Simulation summary

r²SCAN run on TaFe2AlC2 (space group #194) finished: total spin moment per formula unit = 0.00 μB
r²SCAN run on MgFeGe (space group P4/nmm) finished: total spin moment per formula unit = 2.51 μB
r²SCAN run on Hf5MnRu4 (space group #123) finished: total spin moment per formula unit = 0.11 μB
r2SCAN+rVV10 run on Al2HfSe5 (space group #11) finished: total spin moment per formula unit = 0.00 μB
r2SCAN+U run on NaTlPuBr6 (space group #163) finished: total spin moment per formula unit = 4.00 μB
r²SCAN run on SrB2C2 (space group P4/mbm) finished: total spin moment per formula unit = 0.00 μB
r²SCAN run on Al3BO6 (space group P21) finished: total spin moment per formula unit = 0.00 μB
r²SCAN run on sodium hydride (space group #216) finished: total spin moment per formula unit = 0.00 μB
r²SCAN run on Rb2Ag3P2 (space group #156) finished: total spin moment per formula unit = 0.00 μB
r²SCAN run on CaPrCo2O6 (space group #155) (remark: 4f moments left out) finished: total spin moment per formula unit = 5.0 μB
WC run on Mn3Ni3AsP2 (space group #174) (remark: another spin order may be lower) finished: total spin moment per formula unit = 7.05 μB
optB86b-vdW+SOC run on NbVBr6 (space group #139) finished: total spin moment per formula unit = 0.00 μB
GGA-PBEsol run on ThNbC2 (space group #62) finished: total spin moment per formula unit = 0.00 μB
r²SCAN run on K3NaHg2F9 (space group #164) finished: total spin moment per formula unit = 1.00 μB
r2SCAN+rVV10 run on Chevrel-phase ThMo6S8 finished: total spin moment per formula unit = 0.00 μB
r²SCAN run on MoCr4Al (space group #216) finished: total spin moment per formula unit = 0.00 μB
r²SCAN run on Sc3SiN (space group P4/mbm) finished: total spin moment per formula unit = 0.73 μB
r²SCAN run on FeCo4Al3 (space group #123) (remark: the magnetic order is undecided) finished: total spin moment per formula unit = 5.45 μB
vdW-DF-cx run on Ba2LaRuO6 (space group R-3) (remark: other calculations of this phase find no net moment) finished: total spin moment per formula unit = 3.0 μB
GGA-PBE run on Rh2Sb3 (space group #194) finished: total spin moment per formula unit = 0.00 μB
r²SCAN run on La2GdB10O19 (space group #5) finished: total spin moment per formula unit = 8.0 μB
GGA-PBEsol run on LaNi2In2 (space group C2/m) finished: total spin moment per formula unit = 0.00 μB
GGA-PBEsol run on FeRhPd (space group #129) (remark: another spin order may be lower) finished: total spin moment per formula unit = 3.05 μB
GGA-PBEsol run on MnCo3 (space group #221) finished: total spin moment per formula unit = 1.20 μB
r2SCAN+rVV10 run on Fr2Mn2Br5Cl (space group #38) (remark: not the ground state) finished: total spin moment per formula unit = 10.0 μB
r2SCAN+rVV10 run on rubidium hexaiodotellurate(IV) (space group #87) finished: total spin moment per formula unit = 0.00 μB
HSE run on TbTlS2 (space group #166) (remark: other calculations of this phase find no net moment) finished: total spin moment per formula unit = 6.0 μB
LDA run on SrAgCrTe3 (space group #11) (remark: other calculations of this phase find no net moment) finished: total spin moment per formula unit = 3.00 μB
RPBE run on PdReS2Se2 (space group P3m1) (remark: another spin order may be lower) finished: total spin moment per formula unit = 0.89 μB
GGA-PBEsol run on FePtAu4 (space group #12) (remark: another spin order may be lower) finished: total spin moment per formula unit = 3.20 μB
PBEsol+U run on NaHoO2 (space group #166) (remark: other calculations of this phase find no net moment) finished: total spin moment per formula unit = 4.0 μB
HSEsol run on chalcopyrite magnesium silicon diphosphide finished: total spin moment per formula unit = 0.00 μB